hexagonal Hf₃Zr₃AlSb₂ (P-62m, no. 189)
functional: r2SCAN meta-GGA
spectral width of the indefinite-permittivity range: 0.00 eV
avg. Im ε_inter for λ from 800 to 2500 nm: 34

tetragonal In₅Al (P4/mmm, no. 123)
functional: r2SCAN meta-GGA
spectral width of the indefinite-permittivity range: 0.00 eV
avg. Im ε_inter for λ from 800 to 2500 nm: 73

ScHf2Pt3 (Pmmn)
functional: r2SCAN meta-GGA
spectral width of the indefinite-permittivity range: 0.00 eV
avg. Im ε_inter for λ from 800 to 2500 nm: 35

orthorhombic Ca₅LaTl₆ (Cmmm, no. 65)
functional: r2SCAN meta-GGA
spectral width of the indefinite-permittivity range: 0.00 eV
avg. Im ε_inter for λ from 800 to 2500 nm: 31

BaAgAu4In2 (R-3m)
functional: r2SCAN meta-GGA
spectral width of the indefinite-permittivity range: 0.34 eV
avg. Im ε_inter for λ from 800 to 2500 nm: 28

tetragonal Ba₂ZnIn₇ (P-4m2, no. 115)
functional: r2SCAN meta-GGA
spectral width of the indefinite-permittivity range: 0.00 eV
avg. Im ε_inter for λ from 800 to 2500 nm: 25

InGa5 (Immm)
functional: r2SCAN meta-GGA
spectral width of the indefinite-permittivity range: 0.00 eV
avg. Im ε_inter for λ from 800 to 2500 nm: 96

Ca2Ga3 (Fdd2)
functional: r2SCAN meta-GGA
spectral width of the indefinite-permittivity range: 0.00 eV
avg. Im ε_inter for λ from 800 to 2500 nm: 40

tetragonal LiCaSnN (I4mm, no. 107)
functional: r2SCAN meta-GGA
spectral width of the indefinite-permittivity range: 1.38 eV
avg. Im ε_inter for λ from 800 to 2500 nm: 9.9

orthorhombic PtSc₆S₄ (Cmcm, no. 63)
functional: r2SCAN meta-GGA
spectral width of the indefinite-permittivity range: 0.00 eV
avg. Im ε_inter for λ from 800 to 2500 nm: 34

tetragonal ordered CaCu₂Sn₁.₅Ge₀.₅ (P-4m2, no. 115)
functional: r2SCAN meta-GGA
spectral width of the indefinite-permittivity range: 0.00 eV
avg. Im ε_inter for λ from 800 to 2500 nm: 28

orthorhombic BaAuZn₂Ga (Imm2, no. 44)
functional: r2SCAN meta-GGA
spectral width of the indefinite-permittivity range: 0.00 eV
avg. Im ε_inter for λ from 800 to 2500 nm: 41